Computed values

We ran PBEsol, with the gap widened to HSE06's on ZnBeSe2 (I-42d) and found that its electronic permittivity with the gap widened to HSE06's is 5.8 and its static permittivity with the gap widened to HSE06's is 8.4.